{"formula": "rhombohedral LaAlO3", "sg": "R-3c", "xc": "MACE-MPA-0 (machine-learned potential)", "unit cell volume (hexagonal axes, Z = 6) [Å³]": 335.2}
{"formula": "GaMo2N", "sg": "P63/mmc", "xc": "DFT-r2SCAN", "unit cell volume (Z = 2) [Å³]": 101.3}
{"formula": "Pb4Se3S", "sg": "Pm-3m", "xc": "rSCAN", "unit cell volume [Å³]": 228.8, "number of formula units Z": 1}
{"formula": "C2LaNSc2", "sg": "P-3m1", "xc": "DFT-HSE06", "unit cell volume (6 atoms) [Å³]": 86.81}
{"formula": "Hf3Se8Ti", "sg": "C2/m", "xc": "DFT-PBEsol", "unit cell volume [Å³]": 560.8, "number of formula units Z": 2}
{"formula": "Np3O12RbTl2", "sg": "R-3m", "xc": "DFT-r2SCAN", "unit cell volume (hexagonal axes, Z = 3) [Å³]": 965.5}
{"formula": "CuCoO2", "sg": "P63/mmc", "xc": "r²SCAN+U", "unit cell volume [Å³]": 78.48, "number of formula units Z": 2}
{"formula": "Ag2TcZn", "sg": "P4/nmm", "xc": "DFT-r2SCAN", "unit cell volume [Å³]": 136.1, "number of formula units Z": 2}